Task: estimate the GGA-PBEsol result for Co2 Pu1 Si2 (#69) (+2.25% strain applied along the [100] axis).
Answer: largest Si–ligand distance in the first coordination shell 2.464 Å and average lateral strain -0.466 %